Calculated properties

r2SCAN+rVV10 run on AlB2-type Ga₂Ba finished: calculated density = 5.40 g/cc, signed distance to the hull of all other phases (positive above) = -45 meV atom⁻¹, cohesive energy (E_coh) = 3.35 eV atom⁻¹, N(E_F) = 0.63 per eV per atom
DFT-PBE run on Cu₅LuS₄ (P2/m), non-spin-polarized finished: calculated density = 6.09 g/cc, cohesive energy (E_coh) = 3.99 eV atom⁻¹; vs observed: Cu5LuS4 (hexagonal Cu5RTe4 type): density = 5.6 g/cm³ (X-ray density)
optB86b-vdW run on MoI₂F₆ (Fmmm) finished: calculated density = 4.22 g/cc, signed distance to the hull of all other phases (positive above) = 21 meV atom⁻¹, N(E_F) = 0.34 per eV per atom
r2SCAN+rVV10 run on lead(II) iodide (PbI₂) (P3̄m1) finished: calculated density = 6.01 g/cc, signed distance to the hull of all other phases (positive above) = -732 meV atom⁻¹, cohesive energy (E_coh) = 2.74 eV atom⁻¹; vs observed: PbI2 (2H, P-3m1): density = 6.16 g/cm³
DFT-r2SCAN run on boron trioxide (B₂O₃) (Cmcm) finished: calculated density = 2.32 g/cc, signed distance to the hull of all other phases (positive above) = 35 meV atom⁻¹, cohesive energy (E_coh) = 6.69 eV atom⁻¹; vs observed: B2O3 (amorphous, vitreous): density = 1.8766 g/cm³ (273 K); B2O3 (phase not stated): cohesive energy = 6.467 eV per atom (heats of formation)
r2SCAN+rVV10 run on KSc2InSe4 (P2/m) finished: calculated density = 4.59 g/cc, signed distance to the hull of all other phases (positive above) = 15 meV atom⁻¹, cohesive energy (E_coh) = 4.48 eV atom⁻¹
DFT-r2SCAN run on huntite-type LuAl₃B₄O₁₂ finished: calculated density = 4.58 g/cc, signed distance to the hull of all other phases (positive above) = -13 meV atom⁻¹, cohesive energy (E_coh) = 6.77 eV atom⁻¹
r2SCAN+D4 run on YBiS3 (Pnma) finished: calculated density = 5.65 g/cc, signed distance to the hull of all other phases (positive above) = 6 meV atom⁻¹
DFT-r2SCAN run on Pd2ZrGa (Fm-3m) finished: calculated density = 9.42 g/cc, cohesive energy (E_coh) = 4.93 eV atom⁻¹, N(E_F) = 0.65 per eV per atom
DFT-r2SCAN run on Cr₂CuRbO₈ (C2/m) finished: calculated density = 3.49 g/cc, signed distance to the hull of all other phases (positive above) = 27 meV atom⁻¹, cohesive energy (E_coh) = 4.49 eV atom⁻¹
DFT-PBE run on GaLi₅S₄ (P2₁/m) finished: calculated density = 2.27 g/cc, signed distance to the hull of all other phases (positive above) = 19 meV atom⁻¹, cohesive energy (E_coh) = 3.50 eV atom⁻¹
DFT-r2SCAN run on NaBiC₂O₆ (P4̄2m) finished: calculated density = 3.37 g/cc, signed distance to the hull of all other phases (positive above) = 67 meV atom⁻¹, cohesive energy (E_coh) = 5.07 eV atom⁻¹